DFT-r2SCAN run on La6Ni10Br in Cmmm finished: conventional cell volume = 707.2 Å³, number of formula units Z = 2, volume per atom = 20.80 Å³
rVV10 run on Ge₃S₅Se in Cm finished: cell volume V = 377.9 Å³, number of formula units Z = 2, volume per atom = 20.99 Å³